Calculated properties

formula & space group & functional & remark & result \\
\hline
GdRhIn & #189 & r2SCAN & - & total magnetization per formula unit 0.00 μ_B \\
BaZn$_{4}$ & #139 & r2SCAN & - & total magnetization 0.00 μB per formula unit \\
BaSrGdNbO$_{6}$ & #216 & r2SCAN & the magnetic order is undecided & net moment per formula unit 7.0 μB \\
Sr$_{3}$Au$_{2}$O$_{4}$ & #58 & r2SCAN & - & total magnetic moment per formula unit 0.00 μB \\
Mo2Tc5Ge2 & Cmcm & r2SCAN & - & total magnetic moment 0.00 μB/formula unit \\
USbS & #139 & LDA & other calculations of this phase find no net moment & magnetic moment 2.5 μB per formula unit \\
NaLi$_{2}$AsO$_{4}$ & #31 & r2SCAN+rVV10 & - & total magnetic moment per formula unit 0.00 μB \\
ScHS & #187 & r2SCAN+D4 & - & magnetic moment per formula unit 0.00 μB \\
Li15Mn4O(PO4)3P4 & P-42m & HSE06 & - & magnetic moment per formula unit 0.00 μB \\
PdAuAl$_{4}$ & #141 & r2SCAN & - & total magnetic moment 0.00 μB per formula unit \\
NbMnTe4 & P2/m & rVV10 & - & net magnetic moment 3.46 μB per formula unit \\
Ti$_{3}$Cu$_{4}$Sn$_{4}$ & #111 & r2SCAN & - & magnetic moment 0.00 μB/formula unit \\
Ba$_{2}$GaTe & #63 & r2SCAN+rVV10 & - & total magnetic moment 0.00 μB/formula unit \\
gadolinium orthogallate & #12 & mBEEF & another spin order may be lower & magnetic moment 7.0 μB per formula unit \\
Eu2ZnGe2OS6 & P-421m & optB86b-vdW & in its own antiferromagnetic order & total magnetic moment 0.00 μB/formula unit \\
Ta$_{3}$Ir$_{5}$ & #65 & r2SCAN & - & magnetic moment 0.00 μB/formula unit \\
CuCdNiF6 & P-31c & r2SCAN & another spin order may be lower & total magnetic moment 3.00 μB/formula unit \\
Na$_{2}$MgFeF$_{6}$ & #12 & r2SCAN & the magnetic order is undecided & total spin moment 4.0 μB per formula unit \\
ErPt$_{2}$Ga & #194 & r2SCAN & 4f moments left out & magnetic moment per formula unit 0.00 μB \\
Sr$_{2}$MnSbO$_{6}$ & #87 & r2SCAN & - & magnetic moment per formula unit 4.0 μB \\
NaTbTe$_{2}$ & #166 & PBEsol & another spin order may be lower & net magnetic moment 6.0 μB/formula unit \\
MnIr$_{5}$ & #10 & r2SCAN+rVV10 & - & magnetic moment 0.00 μB per formula unit \\
Mg$_{2}$CoGa & #194 & r2SCAN & - & magnetic moment 0.00 μB per formula unit \\
CuIn$_{2}$PS$_{2}$ & #119 & r2SCAN+rVV10 & - & net magnetic moment 0.00 μB/formula unit \\